Simulation summary

| formula | symmetry | case | theory | remark | result | measured |
|---|---|---|---|---|---|---|
| Cu(001)/Li2SiO3(100) | - | - | r2SCAN+rVV10 | this method failed a lab check: a work of adhesion's change between two substrates | separation work 0.54 J/m^2; work of adhesion W_ad (at most 2γ_metal) 0.54 J/m^2; contact angle 137 degrees | - |
| Zr6Ge2B | #189 | - | r2SCAN | - | absolute value of the nuclear quadrupole coupling constant of boron 0.815 MHz; max. NQR freq. (B) 0.408 MHz | - |
| AgNi2VS4 | P-42m | -1.2% uniaxial strain along [110] | PBEsol | - | lowest optical phonon frequency at Γ (imaginary shown as negative) 63.40 cm⁻¹ | - |
| La2Rh3ZnSb4 | #115 | - | r2SCAN | - | ρλ along the worst axis 35.5 ×10⁻¹⁶ Ω m² | - |
| Y3Ru2In | #123 | -1% uniaxial strain along [100] | PET-MAD-S 1.6 (machine-learned potential) | - | strain energy per atom 1.010 meV per atom; uniaxial stress (tension positive) -1.541 GPa | - |
| CaFeIrGe2 | #119 | +1.5% biaxial strain in the (100) plane | PBEsol+DMFT | - | largest local d moment surviving at long times in the paramagnet 1.450 μ_B; max. d-shell μ_inst 2.148 μ_B; quasiparticle mass enhancement 2.498 | - |
| Mg3CdZn2O6 | #156 | - | PBEsol | doubtful | mean clamped-ion dielectric constant 4.475; direction-averaged lattice contribution to the thermal conductivity at room temperature 15.12 W/(m K); lattice thermal conductivity perpendicular to the c axis at room temperature 20.82 W/(m K); average κ_L at room temperature (isotopically pure) 16.13 W/(m K); polarization-averaged long-wavelength refractive index 2.115 | - |
| Ti4GeBCP | P-6m2 | 2 + 2 superlattice | LDA | - | density of states within about 0.4 eV of the Fermi energy 0.461 states/eV per atom | - |
| Rb2CeBr4Cl2 | #12 | - | r2SCAN+rVV10 | - | energy above hull (E_hull) 4 meV per atom; crystal binding energy relative to isolated atoms 3.69 eV per atom; density ρ 3.89 g/cm^3 | - |
| Ti2O3 | C2/c | - | r2SCAN+U | - | density ρ 4.40 g/cm^3 | Ti2O3 (corundum, R-3c): density = 4486 kg/m³ (calculated density) |
| Fr2ZnBr4 | #11 | - | r2SCAN+rVV10 | - | energy above hull (E_hull) 8 meV per atom; density ρ 5.15 g/cm^3; E_form (SOC) -1.638 eV per atom | - |
| magnesium boron nitride (Mg3BN3) | #123 | +1.5% biaxial strain in the (100) plane | SOGGA11 | doubtful: the gap is so narrow that the bands may be crossed or inverted | computed minimum vertical band gap 0.265 eV | - |